DFT results

SrGeF6 (space group Immm); DFT-HSE06; unit-cell volume (16 atoms): 299.6 Å³